Calculated properties

DFT-r2SCAN gives Fe2CoNiP8 in P1 a crystallographic density Dx of 5.06 g/cm³, a formation energy ΔEcp relative to the most competing phases of 42 meV per atom, a cohesive energy of 4.24 eV per atom and a D(EF) of 0.06 per eV per atom.
DFT-r2SCAN gives chopinite Mg3(PO4)2 in P21/c a C11 of 162 GPa, a C12 of 42.6 GPa, a C13 of 64.3 GPa, a C22 of 221 GPa, a C23 of 55.0 GPa and a C33 of 167 GPa.
DFT-HSE06 predicts that Ag2MgC2O6 in C2/m, No. 12 has a calculated smallest direct gap of 3.40 eV and a calculated band-gap energy (incl. SOC) of 3.01 eV.
Boltzmann equation in r2SCAN+rVV10, with Be's mass set to 200.6 predicts that BeMgSe2 in I-42d, No. 122 (temperature: 300, mass of: Be, mass: 200.6) has a κl,avg (300 K, BTE, r2SCAN, mass of one element modified) of 7.62 W/(m K), a largest principal value of the r2SCAN BTE lattice thermal conductivity tensor at 300 K with the mass of one element artificially altered of 7.76 W/(m K), a lowest directional κL at 300 K (r2SCAN, phonon BTE, mass of one element altered) of 7.55 W/(m K), a lattice thermal conductivity anisotropy κ_max/κ_min at 300 K with one element's mass changed (BTE, r2SCAN) of 1.03, an isotopically pure average lattice thermal conductivity at 300 K (r2SCAN, BTE, one element's mass changed) of 7.76 W/(m K) and an average frequency-normalised phonon broadening at 300 K from Boltzmann transport in r2SCAN with a modified mass for one element of 0.83 %.
r2SCAN+rVV10 gives the BiAgP2S6(0 1 -1) surface in P-1, No. 2 (top layer S, then S and 2 S) a calculated surface bandgap Eg of 1.36 eV.
DFT-r2SCAN predicts that CuBa2F6 in Cmce, No. 64 has a net spin moment of 0.11 Bohr magnetons per atom.
r2SCAN+U+rVV10 predicts that Fe3Tl6Cl14 in P1, No. 1 has a T_Curie of 6.4 K, a magnetic ordering temperature in the mean-field approximation of 9.4 K, a Weiss constant θ of -1.2 K, an energy width of the spin-wave spectrum of 1.6 meV, a spin-wave stiffness coefficient of 17 meV Å² and an exchange stiffness parameter of 0.04 pJ/m.
DFT-r2SCAN predicts that MgPt5Sb in P4/mmm has a mean atomic volume of 16.9 A^3/atom.
r2SCAN+U gives WGaRb2F6 in Fm-3m, No. 225 a distance to the convex hull of 260 meV per atom and a crystallographic density Dx of 4.85 g/cm³.
DFT-r2SCAN gives Rh6TiZr in P6_3/mmc, No. 194 a formation enthalpy of -0.66 eV per atom.
r2SCAN shifted to the HSE06 gap gives CsB7O12H2 in C2/c, No. 15 a long-wavelength limit of the optical refractive index n∞ of 1.53, an optical permittivity ε_opt of 2.34, a n(589 nm) of 1.54, a long-wavelength birefringence of 0.064, a birefringence at 589 nm of 0.066 and a Vd of 79.
HSE06 with spin–orbit coupling gives n-type carriers in TiIn3Y3S8 in R-3m, No. 166 a S at carrier concentration 1e+18 cm⁻³ and T = 900 K of 122 uV/K, a S at carrier concentration 1e+19 cm⁻³ and T = 900 K of -37 uV/K, a S at carrier concentration 1e+20 cm⁻³ and T = 900 K of -226 uV/K and a S at carrier concentration 1e+21 cm⁻³ and T = 900 K of -108 uV/K.
DFT-r2SCAN predicts that Ba2PdAl3 in P63/mmc has a magnitude of CQ(Pd) of 82.9 MHz, a frequency of the uppermost Pd NQR line of 24.9 MHz, an EFG Vzz (Al) of -1.16 ×10²¹ V/m², a ηQ(Al) of 0.40, a magnitude of CQ(Al) of 4.11 MHz and a frequency of the uppermost Al NQR line of 1.20 MHz.
r2SCAN+rVV10 shifted to the HSE06 gap predicts that Sn2PbGeBr8 in P2/m, No. 10 has a calculated energy difference ΔE (absorption onset minus band gap) of 0.43 eV, a threshold energy for direct absorption of 10 per micrometer of 2.88 eV, an absorption coefficient at 589 nm from direct transitions of 0.00 per μm and an ideal solar conversion efficiency of a 0.5 micron thick PV cell without phonon-assisted absorption of 9.5 %.
DFT-r2SCAN gives CuNiTi6 in I4/mmm, No. 139 an ωp of 2.19 eV, a root mean square (RMS) electron velocity on the Fermi surface of 2.00 ×10⁵ m/s, a λ × ρ0 of 22.9 ×10⁻¹⁶ Ω m², a minimum plasma frequency of 2.03 eV, a maximum plasma energy ħω_p of 2.27 eV and an electrical resistivity times electron mean free path (ρ·λ) for transport along the best axis of 21.6 ×10⁻¹⁶ Ω m².
DFT-r2SCAN predicts that Nd3Si2O8Cl in Pnma, No. 62 (remark: 4f levels left out) has a distance to the convex hull of 0.0 meV per atom and a crystallographic density Dx of 5.27 g/cm³.
r2SCAN+rVV10 predicts that LaBa5Se6 in C2/m, No. 12 has a modulus of rigidity of 25.8 GPa, a Young's modulus of 65.1 GPa, a Poisson's ratio of 0.26, a crystallographic density Dx of 5.24 g/cm³, a bulk modulus of elasticity of 45.5 GPa and a Ranganathan–Ostoja-Starzewski anisotropy index of 1.4.
r2SCAN+rVV10 predicts that a Pnma LaLuO3(100)/Fm-3m Au(110) stack (remark: an idealized interface; this method failed its lab check) has an inverse interface capacitance (electronic and ionic response) of 1.2 m²/F and a ΔEOT in the static (relaxed-ion) limit of 0.4 Å.
PET-OMAD-S (machine-learned potential) predicts that CuAuRb2S2 in C2/m, No. 12 (remark: without LO-TO splitting) has a highest Γ-point phonon frequency of 398 1/cm.
MGGAC gives SeS in P1 (at 3 GPa) a CBM effective mass of 0.92 m_e.
r2SCAN+U gives doubly ordered perovskite WNiYNaO6 a Néel point of 12 K, a magnetic ordering temperature in the mean-field approximation of 18 K, a Weiss constant θ of -20 K, an energy width of the spin-wave spectrum of 5.3 meV, a maximum magnon velocity v_max of 3.6 km/s and a smallest spin wave velocity of 2.4 km/s. Measurements on WNiYNaO6 (P21) find a Néel temperature of 21 K (double perovskite, incommensurate sinusoidal spin order).
r2SCAN+U predicts that LaTiP2O8 in C2, No. 5 has an average Bader charge of La of 2.33 e, an average Bader charge of Ti of 2.15 e, an average Bader charge of P of 3.89 e and an average Bader charge of O of -1.53 e.
r2SCAN+U gives IrAlMnO6 in P-31c, No. 163 (at T = 600 K) a force from third-order IFCs as % of that from second-order IFCs at classical thermal displacements of 19, a percentage contribution of four-phonon processes to the scattering of heat-carrying phonons of 5 and a percentage contribution of tunneling to thermal conductivity of 13.
rev-vdW-DF2 gives AlCdIr2 in P4/mmm, No. 123 a C13 of 166.1 GPa, a C33 of 214.6 GPa, a C44 of 105.9 GPa, an isotropic Poisson ratio (VRH) of 0.327, an aggregate compressional wave velocity VP of 4.497 km/s and a vt (polycrystal) of 2.282 km/s.